Computed values

r²SCAN gives rhombohedral MgFe3Rh4 [No. 166] a formation enthalpy of -0.34 eV atom⁻¹.

r2SCAN+U predicts that orthorhombic BiMnO3 (bismuth manganite) [No. 62] (at T = 300 K) has a frequency at which the normalised accumulated lattice thermal conductivity reaches 50% of 59 cm-1 and a frequency at which the normalised accumulated lattice thermal conductivity reaches 90% of 369 cm-1.